First-principles data

* triclinic WCu2O4 [No. 2]: r²SCAN elastic constant (C11) 190 GPa, elastic constant (C12) 56.8 GPa, elastic constant (C13) 65.8 GPa, elastic constant (C22) 70.0 GPa, elastic constant (C23) 40.4 GPa, elastic constant (C33) 106 GPa